Ca3AuN (space group Pm-3m); r2SCAN+rVV10; total magnetic moment 0.00 μB per formula unit
monoclinic Ti₃Be₇Si₂ (space group C2/m, No. 12); DFT-r2SCAN; total magnetic moment 0.00 μB per formula unit